When orthorhombic nickel platinum silicide (Ni₂PtSi) (space group #69) is calculated with DFT (r2SCAN), the EFG asymmetry (Si) is 0.94.

We ran r2SCAN+U on HoCu3Fe4O12 (space group Im-3) and found that its EFG asymmetry (Fe) is 0.00, its O-site Vzz is 8.29 ×10²¹ V/m², its EFG asymmetry (O) is 0.94, its absolute value of the nuclear quadrupole coupling constant of oxygen is 5.13 MHz and its maximum oxygen nuclear quadrupole resonance (NQR) frequency is 1.37 MHz.

We ran DFT (r2SCAN) on tetragonal strontium platinum zinc silicide (SrPtZnSi₂) (space group #119) and found that its EFG asymmetry (Sr) is 0.00, its absolute value of the nuclear quadrupole coupling constant of strontium is 1.46 MHz, its maximum strontium nuclear quadrupole resonance (NQR) frequency is 0.243 MHz, its Zn-site Vzz is -1.75 ×10²¹ V/m² and its EFG asymmetry (Zn) is 0.00.

When NiZr2S4 (space group Fd-3m) is calculated with DFT (r2SCAN), the EFG asymmetry (S) is 0.00, the absolute value of the nuclear quadrupole coupling constant of sulfur is 4.24 MHz and the maximum sulfur nuclear quadrupole resonance (NQR) frequency is 2.12 MHz.

We ran DFT (r2SCAN) on tetragonal Nb₂RhAu intermetallic (space group #123) and found that its EFG asymmetry (Nb) is 0.00, its Rh-site Vzz is 1.80 ×10²¹ V/m² and its EFG asymmetry (Rh) is 0.00.

When SrPt2B2C (space group I4/mmm) is calculated with DFT (r2SCAN), the EFG asymmetry (C) is 0.00.

When tetragonal silver gold antimonide (Ag₂Au₄Sb) (space group #139) is calculated with DFT (r2SCAN), the EFG asymmetry (Ag) is 0.00, the Sb-site Vzz is 12.7 ×10²¹ V/m², the EFG asymmetry (Sb) is 0.00, the absolute value of the nuclear quadrupole coupling constant of antimony is 166 MHz and the maximum antimony nuclear quadrupole resonance (NQR) frequency is 49.8 MHz.

We ran DFT (r2SCAN) on trigonal RhAuBi₂ intermetallic (space group #164) and found that its EFG asymmetry (Rh) is 0.00, its Bi-site Vzz is 11.6 ×10²¹ V/m², its EFG asymmetry (Bi) is 0.00, its absolute value of the nuclear quadrupole coupling constant of bismuth is 118 MHz and its maximum bismuth nuclear quadrupole resonance (NQR) frequency is 19.7 MHz.

We ran DFT (r2SCAN) on Na2ZrOsO6 (space group Fm-3m) and found that its EFG asymmetry (O) is 0.04, its absolute value of the nuclear quadrupole coupling constant of oxygen is 2.56 MHz and its maximum oxygen nuclear quadrupole resonance (NQR) frequency is 0.767 MHz.

We ran DFT (r2SCAN) on TbPt2Si2 (space group I4/mmm) and found that its EFG asymmetry (Si) is 0.00.

We ran DFT (r2SCAN) on tetragonal Ta₂RhAu intermetallic (space group #123) and found that its EFG asymmetry (Ta) is 0.00.

We ran DFT (r2SCAN) on cubic cesium potassium copper fluoride (CsK₄Cu₃F₁₂) (space group #204) and found that its EFG asymmetry (Cu) is 0.07, its absolute value of the nuclear quadrupole coupling constant of copper is 72.1 MHz, its maximum copper nuclear quadrupole resonance (NQR) frequency is 36.1 MHz, its F-site Vzz is 13.1 ×10²¹ V/m² and its EFG asymmetry (F) is 0.14.

When NbPdAuZn (space group P4mm) is calculated with DFT (r2SCAN), the EFG asymmetry (Nb) is 0.00, the Pd-site Vzz is 2.63 ×10²¹ V/m² and the EFG asymmetry (Pd) is 0.00.

We ran r2SCAN+rVV10 on tetragonal mercury beryllium telluride (HgBeTe₂) (space group #122) and found that its EFG asymmetry (Be) is 0.00, its absolute value of the nuclear quadrupole coupling constant of beryllium is 0.055 MHz, its maximum beryllium nuclear quadrupole resonance (NQR) frequency is 0.027 MHz, its Te-site Vzz is -8.28 ×10²¹ V/m² and its EFG asymmetry (Te) is 0.26.

When orthorhombic sodium lithium tin sulfide (NaLiSn₂S₄) (space group #42) is calculated with DFT (r2SCAN), the EFG asymmetry (Sn) is 0.42.

We ran DFT (r2SCAN) on trigonal Zr₄CSb₂As (space group #164) and found that its EFG asymmetry (As) is 0.00, its absolute value of the nuclear quadrupole coupling constant of arsenic is 14.3 MHz and its maximum arsenic nuclear quadrupole resonance (NQR) frequency is 7.16 MHz.